YAu4GaAl2 [R-3m] was studied in DFT-r2SCAN, where its real part of the dielectric function at 633 nm equals -5.4 and its imaginary part of the dielectric constant at a wavelength of 633 nm equals 25.
Within SevenNet-l3i5 (machine-learned potential), La2Lu2SiGeO [I4mm] (1 + 1 superlattice) is found to have a bulk modulus K of 93 GPa.
glassy Ge–Sb–Te–Se (8 at.% Ge, 31 at.% Sb, 31 at.% Te and 30 at.% Se) was studied in DFT-r2SCAN (remark: a learned potential made the glass), where its ε(0) equals 33.371.
Within DFT-PBEsol, Ag2 Hg1 Sn1 Te4 [I4̄2m, tetragonal] is found to have a lowest zone-center optical phonon frequency (negative if imaginary) of 24.18 1/cm, an average κ_L at 300 K of 1.528 W/(m K), a κ_ph(300 K) perpendicular to the c axis of 1.537 W/(m K), a κ_L along the c axis at 300 K of 1.510 W/(m K) and a κ_l,avg (300 K, no isotope scattering) of 1.532 W/(m K).
Within DFT-r2SCAN, Co2 Ru1 V1 [P4/mmm, tetragonal] is found to have a cell parameter a of 3.563 Å, a c lattice constant of 3.631 Å, a crystallographic density D_x of 9.725 g/cm^3, an average nearest-neighbor distance ⟨d_NN⟩ of 2.519 Å and a Co–neighbour distance averaged over the 12 closest atoms of 2.535 Å.
Within DFT-PBEsol, C1 Hf4 N3 [R3̄m, rhombohedral] is found to have a cell volume per atom of 11.6 A^3/atom.
Within DFT-HSE06, F7 Li4 Mn1 [P1̄, triclinic] is found to have a theoretical E_g (direct) of 3.81 eV.
Within M05, Mg1 P1 Rb1 [P4/nmm, tetragonal] is found to have a theoretical band gap of 3.19 eV.
Holes in 1T-HfTe2 [P-3m1] was studied in HSE06 with spin–orbit coupling, where its (S²σ/τ)_max at T = 300 K equals 1.3 ×10¹⁰ W/(m K² s), its (S²σ/τ)_max at T = 600 K equals 4.6 ×10¹⁰ W/(m K² s) and its (S²σ/τ)_max at T = 900 K equals 9.0 ×10¹⁰ W/(m K² s).
Bi2 S4 Sn1 [Pnma, orthorhombic] was studied in r2SCAN+rVV10, where its energy above hull (E_hull) equals 21 meV atom⁻¹, its crystal binding energy relative to isolated atoms equals 3.43 eV atom⁻¹, its crystallographic density D_x equals 6.37 g/cm^3 and its spin-orbit-corrected formation energy per atom equals -0.358 eV atom⁻¹.
Au1 Bi4 Rh1 [P2₁/c, monoclinic] was studied in r2SCAN+rVV10, where its rigidity modulus equals 25 GPa and its Young's modulus E equals 68 GPa.
As4 Mn1 Ni15 [P4/mmm, tetragonal] was studied in DFT-r2SCAN, where its saturation magnetization equals 0.56 T and its spin polarisation at the Fermi level equals -32 %.
Ir1 Sb1 Sc4 [P2₁/m, monoclinic] was studied in DFT-r2SCAN, where its mean net atomic charge of Sc from Bader analysis equals 1.25 e, its mean net atomic charge of Ir from Bader analysis equals -2.93 e and its mean net atomic charge of Sb from Bader analysis equals -2.05 e.
As2 Cs1 Mg4 P1 [P4/mmm, tetragonal] (at 3 GPa) was studied in DFT-PBEsol, where its lowest zone-center optical phonon frequency (negative if imaginary) equals 62.19 1/cm.
an orthorhombic ZnSb(100)/SiO₂(001) (I4̄2d) junction was studied in r2SCAN+rVV10, where its minimum atom–atom distance between film and substrate equals 1.86 Å.
Au1 Ca6 Zn1 [I4/mmm, tetragonal] was studied in DFT-r2SCAN, where its bulk modulus K equals 26 GPa.
Within DFT-r2SCAN, P1 Rh3 Y1 [I4mm, tetragonal] is found to have an interband ε_2 at 0.5 eV of 48, an interband ε_2 at 0.75 eV of 57, an interband ε_2 at 1 eV of 42, an interband ε_2 at 1.25 eV of 41, an interband ε_2 at 1.5 eV of 32 and an interband ε_2 at 2 eV of 22.
the As2 Co1 La1 Ni1(100) surface [I4̄m2, tetragonal] (6.1 Å film) was studied in DFT-HSE06 (remark: doubtful: it includes the strain energy of another functional's geometry), where its E_surf equals 1.32 J/m2.
Within DFT-r2SCAN, Ba1 F5 Rh1 [C2/c, monoclinic] is found to have a hole effective mass along the c axis of 4.4 m_0, a m_h* normal to the bc plane of 31 m_0 and a hole mass along the b-axis of 43 m_0.
Within r2SCAN+rVV10, Ga1 Ge1 K1 Te3 [Cmcm, orthorhombic] is found to have a 450 nm reflectance of 40 %, a 550 nm reflectance of 41 %, a 633 nm reflectance of 39 % and a 650 nm reflectance of 38 %.
Bi1 Dy3 S8 Tl4 [R3̄m, rhombohedral] was studied in r2SCAN+rVV10, where its closest Dy–S contact distance equals 2.75 Å, its closest Bi–S contact distance equals 2.81 Å and its closest Tl–S contact distance equals 3.16 Å.
ZrNbCGe [P-3m1] was studied in DFT-HSE06, where its theoretical band gap equals 0.00 eV.
Within DFT (LDA), Cr1 Fe2 Ni9 [P4/mmm, tetragonal] is found to have a lowest zone-center optical phonon frequency (negative if imaginary) of 122.6 1/cm.
Within r2SCAN+U shifted to the HSE06 gap, As1 K1 Ni1 O4 [R3̄, rhombohedral] is found to have a direct absorption onset at α = 1 μm⁻¹ of 5.36 eV, a theoretical E_onset − E_g of 0.55 eV, a direct absorption onset at α = 10 μm⁻¹ of 5.61 eV, a direct optical absorption coefficient α at λ = 589 nm of 0.00 per μm and a η_max of an ideal 0.5 μm thick solar cell (direct transitions only) of 0.0 %.
Within DFT-r2SCAN, As1 Pu5 S4 [I4/m, tetragonal] is found to have a crystallographic density D_x of 10.04 g/cm^3, an E_compound − E_competing phases of 5 meV atom⁻¹, a crystal binding energy relative to isolated atoms of 5.12 eV atom⁻¹ and a Fermi-level density of states of 0.82 per eV per atom.
In1 Se4 Sr2 [P1̄, triclinic] was studied in r2SCAN+rVV10, where its energy above hull (E_hull) equals 48 meV atom⁻¹, its crystal binding energy relative to isolated atoms equals 4.06 eV atom⁻¹ and its crystallographic density D_x equals 5.06 g/cm^3.
Within DFT-PBEsol, a V_In× center (site 2 of 5) in Al1 As3 In5 Sb3 [Pm, monoclinic] (24-atom cell, from the pure elements) (remark: doubtful) is found to have a formation energy of 2.43 eV.
Within DFT-r2SCAN, the Hf8 Ru1 Te6(011) surface [Pmmn, orthorhombic] (remark: perhaps lowered by a distortion) is found to have an E_surf of 0.72 J/m2.
Na3AmSb2 [P-3m1] was studied in r2SCAN+rVV10, where its mean net atomic charge of Na from Bader analysis equals 0.78 e, its mean net atomic charge of Am from Bader analysis equals 1.26 e and its mean net atomic charge of Sb from Bader analysis equals -1.80 e.
Within DFT-HSE06, tetragonal rutile SnO₂ is found to have a high-frequency relative permittivity of 3.92, a refractive index of 1.98, a birefringence magnitude of 0.094, a sub-gap reflectivity R of 0.108 and an electronic dipole polarizability of 4.27 Å³ per formula unit. Experiment gives it an electronic permittivity of 4 (rutile, directional average), a refractive index of 2.09 (at 589 nm) and a size of the birefringence of 0.098 (cassiterite, at 589 nm).
Within DFT-r2SCAN, Ga2 Mg1 Pd4 [Cc, monoclinic] is found to have a formation energy from the elements of -0.61 eV atom⁻¹.
CmPt₂ [Fd3̄m, cubic] (at 3 GPa) was studied in DFT-PBEsol, where its lowest zone-center optical phonon frequency (negative if imaginary) equals 47.04 1/cm.